Calculated properties

compound, symmetry, system, theory, surface electron affinity [eV], observed
SnGaBaH (11-20), P3m1, 11.3 Å thin film, r2SCAN, 3.27, -
GaCd2AgS4 (1 1 0), I-42m, "outermost layer AgGaS2, subsurface S, from the bulk band edges", HSE06, 4.48, -
ZnGeN2 (11-20), R3m, 9.6 Å thin film, HSE06, 4.63, -
Hg4MgTe5 (1 0 0), I-4m2, "outermost layer Hg4MgTe5, subsurface Hg4MgTe5, from the bulk band edges", r²SCAN+rVV10, 5.09, -
orthorhombic SrGe2 (1 0 0), -, "outermost layer Sr, subsurface Ge, from the bulk band edges", HSE06, 2.74, -
BeLiN (0 0 1), P21/c, 4.7 Å thin film, r2SCAN, 3.58, -
V3PO7 (11-20), R3m, 12.0 Å thin film, r2SCAN, 4.04, -
YRbO2 (10-14), R-3m, "outermost layer O, subsurface RbY, from the bulk band edges", HSE06, -0.53, -
alpha-cristobalite SiO2, P41212, "(101) surface, ending in O over SiO, from the bulk band edges", r2SCAN, 1.40, "SiO2 (amorphous): surface electron affinity = 0.9 eV (300 K, approximate)"
TaO2 (0 0 1), P21/c, 10.1 Å thin film, r2SCAN, 3.71, -
AlAgSeS (0 1 1), I212121, "outermost layer Ag, subsurface Se, from the bulk band edges", r2SCAN, 3.80, -
CHKN2, P212121, "(001) surface, ending in H (out of CNH) over N, KC, N, K, N, CN (out of CNH) and H, from the bulk band edges", r²SCAN+rVV10, 0.49, -
AlNaO2 (1 1 0), Pna21, "outermost layer NaO, subsurface Na, from the bulk band edges", HSE06, 0.94, -
MgB2C2 (1 1 2), Cmce, "outermost layer half a layer of B4C2, subsurface C, from the bulk band edges", r2SCAN, 3.57, -
MgNH (10-10), P6/m, "outermost layer H, subsurface MgN, from the bulk band edges", r2SCAN, 1.85, -
C2H20CuLi2N6O22P6, P-1, "(100) surface, ending in H2O over O, from the bulk band edges", HSE06, 3.52, -